crystal	symmetry	theory	result
RuCu4Al10	R-3m, No. 166	MACE-MPA-0 (machine-learned potential)	unit-cell volume (hexagonal axes, Z = 3) 736.3 Å³
Al4GeO8	C2/m, No. 12	HSE06	unit-cell volume (Z = 2) 256.4 Å³
TiTa3SSe7	Pm, No. 6	r2SCAN+D3(BJ)	unit-cell volume 263.5 Å³; number of atoms in the cell 12
ordered Mg0.5Cd0.5Te	P3m1, No. 156	PBEsol	unit-cell volume 406.0 Å³; number of atoms in the cell 12; volume per atom 33.84 Å³